Simulation summary

La₂Ga₃Al₂ (Cmcm)
functional: r²SCAN
formation energy: -0.59 eV per atom

Cd2As3I (C2/c)
functional: HSE06 with spin–orbit coupling
intrinsic σ/τ along the most conductive axis at 900 K: 0.0017 ×10¹⁸ per Ω m s
undoped σ/τ along the second-best conducting axis at 900 K: 0.0012 ×10¹⁸ per Ω m s
smallest principal value of intrinsic σ/τ at 900 K: 0.00081 ×10¹⁸ per Ω m s

CaTiF₆ (calcium fluorotitanate) (R-3)
functional: r²SCAN
density-of-states mass of conduction electrons: 27 m0
effective density of states for electrons at T = 300 K: 3.5e+21 cm⁻³
CB1–CB2 separation: 0.00 eV
mh*: 16 m0
effective hole mass for density of states calculations: 35 m0
valence band effective density of states Nv at 300 K: 5.1e+21 cm⁻³

MgZr₇ (Immm)
functional: PBEsol
DOS near EF (about ±0.2 eV): 0.897 states/eV per atom

Au3InTiTe4 (P-43m)
functional: r²SCAN and r²SCAN+rVV10
largest linear electro-optic coefficient: 1.08 pm/V
maximum electro-optic figure of merit n³r: 48.9 pm/V
maximum n³r/ε with ε along the applied field: 3.17 pm/V
refractive index: 3.569

amorphous Sm0.6Ga0.4O1.5 on 4H-SiC
functional: dielectric-dependent PBE0
remark: a learned potential made the glass; 4f levels left out
calculated Eg,ins: 5.305 eV

Ba2LuAgO4 (P4/mmm), on the lattice of Ba2ScAgO4
functional: LDA
calculated electronic band gap: 1.09 eV

orthorhombic trizirconium tetranitride, at a temperature of 600 K
functional: r²SCAN
v_median of heat carriers along the axis of smallest κ: 2.3 km s⁻¹
κ-weighted median phonon lifetime for transport along the least conductive direction: 3.5 ps

CaCoGe2O6 (C2/c), at 300 K
functional: r²SCAN+U
lattice thermal conductivity along the a axis: 5.1 W/m·K
lattice thermal conductivity along the b axis: 4.0 W/m·K
c-axis phonon thermal conductivity kph: 6.5 W/m·K

SrSnSi₃O₉ (P-6c2), Sb_Sn center
functional: r²SCAN with HSE06 band edges
(+/−) CTL above the VBM: 4.23 eV
(+/−) CTL below the CBM: 1.50 eV

dilithium tungstate-IV (C2/c)
functional: r²SCAN
incompressibility: 79 GPa

Ir₃Te₄Se₂ (C2/m)
functional: r²SCAN
Se 4p electron count per atom (filled states): 4.2
barycentre of the filled part of the Se 4p band referenced to the Fermi energy: -4.38 eV

Mg₃PN (Pnma)
functional: r²SCAN
electron effective mass m*: 0.35 m0

SrCu₂SiS₄ (I-42m)
functional: LDA
average volume per atom: 18.7 A^3/atom

AlMo₅ (Cmmm)
functional: HSE06
wavenumber of the lowest-lying optical phonon at the Brillouin zone centre (negative if imaginary): 144.1 cm^-1

Nb₂WFe₅B₂ (P4/mbm)
functional: r²SCAN
magnetic moment: 0.00 μ_B/atom